DFT results

Q: What does revPBE+D3 give for Al4GeO8 (C2/m)?
A: The cell volume is 262.1 Å³, the number of atoms in the cell is 26 and the volume per atom is 10.08 Å³.